Computed values

Task: estimate the strained cells' stresses (r²SCAN+rVV10) result for Ga4TeSe3 (space group No. 186).
Answer: longitudinal elastic modulus (AMSET input) 56 GPa

Q: What does r²SCAN+SOC give for hole transport in Cu2ZnSiTe3S (space group No. 8) (remark: The undoped crystal's own electrons and holes change the coefficient by 10 μV/K or more up to 10¹⁸ per cm³ at 600 K and up to 10¹⁹ at 900 K, and the second set's often at heavier doping and lower temperature too. Those values, of which some even have their sign reversed, hang on the gap, and on giving electrons and holes the same relaxation time. r2SCAN usually makes a gap too narrow. HSE06 gives these bands a gap of 1.02 eV)?
A: The Seebeck coefficient at 600 K and a carrier concentration of 1e+18 cm⁻³ is 484 μV K⁻¹, the Seebeck coefficient at 600 K and a carrier concentration of 1e+19 cm⁻³ is 359 μV K⁻¹, the Seebeck coefficient at 600 K and a carrier concentration of 1e+20 cm⁻³ is 200 μV K⁻¹ and the Seebeck coefficient at 600 K and a carrier concentration of 1e+21 cm⁻³ is 105 μV K⁻¹.

Q: What does r²SCAN+rVV10 give for Hg2PaBr4 (space group No. 12)?
A: The Pa–Br nearest-neighbor distance is 2.70 Å and the minimum Hg–Hg interatomic distance is 3.29 Å.

Task: estimate the DFT (PBEsol) result for Cs2SnCl2At2 (space group No. 139).
Answer: lowest zone-center optical phonon frequency (negative if imaginary) 19.88 1/cm

Task: estimate the DFT (PBEsol) result for Cs2KRbAg2P2 (space group No. 6).
Answer: average volume per atom 31.1 Å³ per atom

Q: What does WC give for TiRu2 (space group Fd-3m) (remark: without LO-TO splitting)?
A: The top zone-centre optical mode is 342 1/cm.

Task: estimate the HSE06+SOC result for holes in BaTiO3 (space group Amm2).
Answer: Seebeck coefficient at 600 K and a carrier concentration of 1e+18 cm⁻³ 779 μV K⁻¹, Seebeck coefficient at 600 K and a carrier concentration of 1e+19 cm⁻³ 580 μV K⁻¹, Seebeck coefficient at 600 K and a carrier concentration of 1e+20 cm⁻³ 383 μV K⁻¹ and Seebeck coefficient at 600 K and a carrier concentration of 1e+21 cm⁻³ 190 μV K⁻¹

Q: What does r2SCAN meta-GGA give for Sr2CaPt2 (space group No. 127)?
A: The elastic modulus c11 is 79.2 GPa, the elastic modulus c12 is 38.2 GPa, the elastic modulus c13 is 36.5 GPa, the elastic modulus c33 is 75.5 GPa, the elastic modulus c44 is 32.4 GPa and the elastic modulus c66 is 29.2 GPa.

Q: What does r2SCAN meta-GGA give for a Co6Sn2B(111) slab (space group No. 225)?
A: The E_vac − EF is 4.39 eV.

Q: What does r2SCAN meta-GGA give for CsSrCdF6 (space group Imma)?
A: The per-atom electron population of the occupied Cs(5p) states is 6.0, the barycentre of the filled part of the Cs 5p band referenced to the valence band edge Ev is -4.42 eV, the per-atom electron population of the occupied Cd(4d) states is 9.7, the barycentre of the filled part of the Cd 4d band referenced to the valence band edge Ev is -5.71 eV, the per-atom electron population of the occupied F(2p) states is 5.7 and the barycentre of the filled part of the F 2p band referenced to the valence band edge Ev is -1.43 eV.

Q: What does r2SCAN meta-GGA give for K3TlP2O7 (space group No. 20)?
A: The zz component of the Tl electric-field-gradient tensor in its principal axis system is 12.4 ×10²¹ V/m², the ηQ(Tl) is 0.75, the zz component of the P electric-field-gradient tensor in its principal axis system is 6.52 ×10²¹ V/m² and the ηQ(P) is 0.06.

Task: estimate the HSE06 hybrid DFT result for a neutral niobium vacancy (next to 13 Nb and 1 V) in Nb7V (space group No. 139) (32-atom host supercell, V-rich regime) (remark: doubtful: it includes the strain energy of another functional's geometry).
Answer: formation energy E_f 2.98 eV

Task: estimate the r²SCAN+rVV10 result for BaSr5As4 (space group No. 12).
Answer: average Ba Bader charge 1.23 e, average Sr Bader charge 1.37 e and average As Bader charge -2.02 e

Q: What does HSE06 hybrid DFT give for substitutional Se on the Ge site at the TiGe2(010)/Ge(001) interface (1.24 × 10¹⁴ atoms per square centimeter) (remark: the contact is strongly strained; an idealized interface; the same calculation in r2SCAN failed its lab check)?
A: The energy change on moving the impurity from the main interface site to a substitutional site in the germanium interior is 2.76 eV, the ΔE (substituting for Ge in Ge atomic layer 3, relative to the main interface site) is 1.56 eV, the ΔE vs. main interface site (Ge site, TiGe2 atomic layer 1) is 0.00 eV and the ΔE (substituting for Ge in bulk TiGe2, relative to the main interface site) is 0.92 eV.

Q: What does r2SCAN meta-GGA give for SrRhPdGe2 (space group No. 119)?
A: The CIE 1976 lightness is 71, the CIELAB a* is 8, the CIELAB b* (+ yellow, − blue) is 4 and the CIELAB chroma C* is 9.

Task: estimate the r²SCAN+SOC result for SrAg6F8 (space group R-3) (remark: The undoped crystal's own electrons and holes change the coefficient by 10 μV/K or more up to 10¹⁸ per cm³ at 600 K and up to 10¹⁹ at 900 K, and the second set's often at heavier doping and lower temperature too. Those values, of which some even have their sign reversed, hang on the gap, and on giving electrons and holes the same relaxation time. r2SCAN usually makes a gap too narrow. HSE06 gives these bands a gap of 2.39 eV; The holes are so heavy that they may hop rather than move in bands, which the calculation assumes).
Answer: ni(900 K) 5.2e+17 per cm³

Task: estimate the DFT (PBEsol) result for a neutral copper vacancy (4-fold site) in Sr2AgCu3Sb4 (space group No. 115) (supercell of 30 atoms).
Answer: electronic DOS in a window of about ±0.4 eV centered on the Fermi energy 0.350 states/eV per atom

Task: estimate the r2SCAN meta-GGA result for AgNb(PO4)2 (space group No. 12) (remark: elastically unstable).
Answer: elastic modulus c11 101 GPa, elastic modulus c12 52.9 GPa, elastic modulus c13 25.5 GPa, elastic modulus c22 166 GPa, elastic modulus c23 26.0 GPa and elastic modulus c33 40.0 GPa

Task: estimate the r2SCAN meta-GGA result for strontium indium sulfide (SrIn2S4) (space group No. 63).
Answer: In–S nearest-neighbor distance 2.52 Å and Sr–S nearest-neighbor distance 2.90 Å

Q: What does r2SCAN meta-GGA give for Sr2Mg2Zn3 (space group No. 12)?
A: The free-carrier plasma energy without interband screening is 4.13 eV, the unscreened plasma energy (minimum over polarisation directions) is 3.42 eV, the lowest plasmon energy is 9.75 eV, the −ε1/ε2 at 633 nm is 1.1, the solar absorptance αs (opaque) is 29 % and the luminous transmittance T_lum for a 10 nm thin film is 31 %.

Task: estimate the r2SCAN meta-GGA result for Ti4CoCu (space group No. 123).
Answer: imaginary dielectric function ε2 (interband only) at 3 eV 14 and imaginary dielectric function ε2 (interband only) at 5 eV 9.2

Task: estimate the DFT (PBEsol) result for SrAg2S2 (space group No. 164).
Answer: C13 44.79 GPa, C33 103.3 GPa, C44 22.40 GPa, polycrystalline Poisson's ratio ν (Hill average) 0.323, polycrystalline P-wave velocity 4.206 km/s and aggregate shear-wave velocity VS 2.151 km/s

Q: What does HSE06 hybrid DFT give for a rhenium-for-tantalum substitution in amorphous Ta28.57O71.43 (at.%) (site-averaged) (remark: this method failed its lab check; a learned potential made the glass)?
A: The E(+2/+1) - E_VBM is 2.42 eV, the E_CBM - E(+2/+1) is 2.46 eV, the E(+1/0) - E_VBM is 2.90 eV, the E_CBM - E(+1/0) is 1.98 eV, the E(0/-1) - E_VBM is 3.58 eV and the E_CBM - E(0/-1) is 1.30 eV.

Q: What does r²SCAN+U give for nickel dioxide (NiO2) (space group No. 87)?
A: The average volume per atom is 10.3 Å³ per atom.